Within DFT (r2SCAN), Cs4PtTe in P4/mmm, #123 is found to have a hole mass (in the ab plane) of 6.9 m_e and a hole mass (along c) of 47 m_e.

Within r²SCAN+rVV10, SiTe in Cmc21, #36 is found to have a hole mass (along c) of 0.30 m_e, a hole mass (along b) of 1.2 m_e and a hole mass (along a) of 2.4 m_e.

Fe(NO3)3·5H2O in P-1, #2 was studied in r²SCAN+U+rVV10, where its hole mass (at 4° from b) equals 7.6 m_e.

Within r²SCAN+rVV10, C12H10MgO5S in C2/c, #15 is found to have a hole mass (at 8° from the normal to the bc plane) of 1.5 m_e, a hole mass (along b) of 5.8 m_e and a hole mass (at 8° from c) of 25 m_e.

type K Eu2Si2O7 was studied in DFT (r2SCAN), where its hole mass (at 2° from a) equals 2.2 m_e, its hole mass (along b) equals 9.4 m_e and its hole mass (at 2° from the normal to the ab plane) equals 9.5 m_e.

Within r²SCAN+U+rVV10, Hg3MnBr8 in R-3m, #166 is found to have a hole mass (in the ab plane) of 2.9 m_e and a hole mass (along c) of 2.1 m_e.

Within r²SCAN+rVV10, Cs3Tb2YTe6 in C2/m, #12 is found to have a hole mass (along b) of 0.38 m_e, a hole mass (along a) of 0.38 m_e and a hole mass (normal to the ab plane) of 2.7 m_e.

TlGeIO6 in P312 was studied in DFT (r2SCAN), where its hole mass (in the ab plane) equals 1.4 m_e and its hole mass (along c) equals 0.47 m_e.